Computed values

Task: estimate the r2SCAN result for zinc cyanamide (I-42d).
Answer: volume of the unit cell (32 atoms) 417.6 Å³

Task: estimate the r2SCAN result for CaZrAs2 (R-3m).
Answer: conventional cell volume (hexagonal axes) 277.0 Å³, number of formula units Z 3 and volume per atom 23.08 Å³

Q: What does r²SCAN+rVV10 give for AlSCl (R3m)?
A: The unit cell volume (hexagonal axes, 9 atoms) is 206.5 Å³.

Q: What does optB88-vdW give for Sr2MnCoO6 (Fm-3m)?
A: The conventional cell volume is 445.2 Å³, the number of atoms in the cell is 40 and the volume per atom is 11.13 Å³.